We ran a search for hops corrected in HSE06 (with a learned potential, which alone relaxed some or all structures) on Cu2Ge3O8 (C2/m) (remark: here with no correction for the supercell's size) and found that its O vacancy migration barrier for 3D diffusion (HSE06) is 1.72 eV. When ZnCd7Mg8Te4Se12 (No. 1) is calculated with HSEsol, the calculated E_gap is 2.3 eV.